First-principles data

Compound & Space group & Method & Remark & Result \\
\hline
SrMnSiO$_{5}$ & #64 & r2SCAN+U & - & magnetic moment per formula unit 0.00 μB \\
CoCu & #12 & PBEsol & another spin order may be lower & magnetic moment per formula unit 1.56 μB \\
La$_{2}$MgCrO$_{6}$ & #12 & r2SCAN+U & - & magnetic moment 0.00 μB/formula unit \\
InBS$_{3}$ & #169 & r2SCAN+rVV10 & - & net moment per formula unit 0.00 μB \\
AgBiCdF$_{6}$ & #174 & r2SCAN+rVV10 & - & total magnetic moment 0.00 μB per formula unit \\
FeScAlCrTe6 & P21/m & r2SCAN+rVV10 & - & magnetic moment 0.00 μB/formula unit \\
MgGa$_{2}$Ge$_{2}$As$_{2}$ & #166 & r2SCAN+rVV10 & - & net magnetic moment 0.00 μB/formula unit \\
Mn$_{2}$FeCoAl$_{2}$ & #99 & LDA & another spin order may be lower & net magnetic moment 3.42 μB per formula unit \\
Sc$_{5}$Mg$_{6}$Zr & #65 & r2SCAN & - & net magnetic moment 0.00 μB per formula unit \\
AuCrSe$_{4}$ & #10 & r2SCAN & - & total magnetic moment 0.00 μB/formula unit \\
zirconium nitride fluoride (ZrNF) & #59 & HSE06+D3 & - & total spin moment 0.00 μB per formula unit \\
B2 GdAu & - & r2SCAN & - & total spin moment per formula unit 0.00 μB \\
Ti$_{3}$Cr$_{5}$ & #229 & PBEsol & doubtful; another spin order may be lower & net magnetic moment 2.15 μB/formula unit \\
Nb3Te2I6 & P3m1 & r2SCAN+D4 & the magnetic order is undecided & total spin moment per formula unit 1.00 μB \\
MnCoF$_{4}$ & #65 & MS2 & other calculations of this phase find no net moment & total magnetic moment per formula unit 2.00 μB \\
Ti4NbCo & P4/mmm & r2SCAN & - & total spin moment 0.5 μB per formula unit \\
Y2ScN3 & P-3m1 & HSE06 & - & net magnetic moment 0.00 μB/formula unit \\
SrRhGa & #139 & r2SCAN+rVV10 & - & net moment 0.00 μB/formula unit \\
Lu$_{2}$NiCoO$_{6}$ & #14 & HSE06 & - & magnetic moment 3.0 μB/formula unit \\
AgMnCu$_{2}$F$_{7}$ & #12 & PBE+U & another spin order may be lower & magnetic moment 6.26 μB/formula unit \\
Mg3NiO4 & Pm-3m & DD-RSH-CAM & - & total magnetic moment per formula unit 0.00 μB \\
alpha-PbO2-type tin dioxide & #60 & HSE06 & - & magnetic moment per formula unit 0.00 μB \\
Fe$_{2}$Co$_{3}$Ni$_{3}$ & #166 & PW91 & another spin order may be lower & magnetic moment 12.37 μB/formula unit \\
YRuCuGe$_{2}$ & #119 & r2SCAN & - & net magnetic moment 0.00 μB per formula unit \\
TaRuPt$_{4}$ & #216 & PBEsol & another spin order may be lower & net moment 1.15 μB/formula unit \\
dimolybdenum phosphide (Mo$_{2}$P) & #225 & r2SCAN & - & magnetic moment per formula unit 0.00 μB \\
NaSr2BiTe & P4/nmm & r2SCAN+rVV10 & - & magnetic moment per formula unit 0.00 μB \\
NaRhH$_{6}$ & #38 & r2SCAN & - & magnetic moment 0.00 μB/formula unit \\
Ca$_{2}$Pd$_{2}$Cd & #71 & r2SCAN & - & magnetic moment 0.00 μB/formula unit \\
Sc$_{7}$Pd$_{3}$H$_{8}$ & #186 & r2SCAN & - & net magnetic moment 0.00 μB/formula unit \\
ScMgZrIn & #47 & r2SCAN & - & total magnetic moment per formula unit 0.00 Bohr magnetons \\
Ca$_{3}$Mg$_{2}$As$_{2}$Te$_{2}$ & #166 & r2SCAN+rVV10 & - & total spin moment 0.00 μB/formula unit \\